Task: estimate the r²SCAN result for MnPt5Sn (P4/mmm).
Answer: interband ε2 (0.5 eV) 38, interband ε2 (0.75 eV) 37, interband ε2 (1 eV) 35, interband ε2 (1.25 eV) 34, interband ε2 (1.5 eV) 38 and interband ε2 (2 eV) 29